Computed values

1. K<sub>4</sub>NdDy<sub>3</sub>Te<sub>8</sub> (space group R-3m, #166): r2SCAN+rVV10 distance to the next valence band 0.00 eV
2. YPtZn<sub>2</sub>Al (space group Imm2, #44): DFT-r2SCAN elastic constant (C44) 45.0 GPa, elastic constant (C55) 48.2 GPa, elastic constant (C66) 44.0 GPa
3. Sc<sub>3</sub>RuSi<sub>3</sub> (space group Pnma, #62): DFT-r2SCAN volume 17.1 Å³ per atom
4. LiMgPdSn (space group F-43m, #216): HISS computed band gap 0.00 eV
5. Ti<sub>3</sub>Al<sub>7</sub>(510) slab (space group C2/m, #12): DFT-r2SCAN (remark: on (510), next to Ti) barrier to splitting adsorbed H2 in r2SCAN 0.09 eV
6. orthorhombic La<sub>2</sub>Ti<sub>2</sub>O<sub>7</sub> (space group Cmc2<sub>1</sub>, #36): DFT-r2SCAN static permittivity 58.8 [observed: La2Ti2O7 (perovskite layer, P21): static permittivity = 60 (ceramic)]
7. NbWSi4 (space group C2/m): DFT-r2SCAN states at the Fermi level per eV per atom of its element (Nb 4d) 0.62, states at the Fermi level per eV per atom of its element (W 5d) 0.48, states at the Fermi level per eV per atom of its element (Si 3p) 0.074
8. Ni4Rh (space group I4/m): DFT (LDA) density of states within about 0.2 eV of the Fermi level 1.647 states/eV per atom, spin polarisation near the Fermi level -34.05 %, largest spin moment on one atom 0.655 μB
9. GdAlO<sub>3</sub> perovskite: revPBE (remark: in its own antiferromagnetic order) net moment 0.00 μB per atom
10. hexagonal Ru(10-10)/rutile IrO<sub>2</sub>(110), lattice match 4: r2SCAN+rVV10 work of separation 3.23 J/m², shortest distance across 1.83 Å, contact potential -1.22 eV
11. ordered Ga<sub>0.25</sub>Al<sub>0.75</sub>P (space group P3m1, #156): DFT-r2SCAN density 2.780 g/cm³, mean distance to the nearest neighbour 2.367 Å, lattice constant a 3.861 Å, lattice constant c 12.70 Å, mean distance from the P site to its 4 nearest neighbours 2.370 Å
12. Ba5H4S2 (space group R-3m): DFT-HSE06 computed gap of one spin 3.23 eV